{"formula": "Nb₂AlC/AlN (0001̄) interface", "xc": "r2SCAN with HSE06 band edges", "remark": "this method failed its lab check", "Φ_Bn [eV]": 2.86, "Φ_Bp [eV]": 2.75}